{"formula": "F12 Mn3 Rb4 Sr1", "sg": "No. 229", "xc": "r2SCAN+U", "distance to the next valence band of its spin [eV]": 0.00}
{"formula": "Ca1 Co1 F6 Mg1", "sg": "No. 163", "xc": "r2SCAN+U", "distance to the next valence band of its spin [eV]": 0.00, "distance to the valence top of the other spin [eV]": 0.87}
{"formula": "Ca1 O6 Os1 Ti1", "sg": "No. 5", "xc": "r2SCAN meta-GGA", "distance to the next valence band of its spin [eV]": 0.01}
{"formula": "Ag2 Br4 Co1", "sg": "No. 121", "xc": "r2SCAN+U+rVV10", "distance to the next valence band of its spin [eV]": 0.01}
{"formula": "Na3CrSiO4(CO3)", "sg": "P21/m", "xc": "r2SCAN+U", "distance to the next valence band of its spin [eV]": 0.05}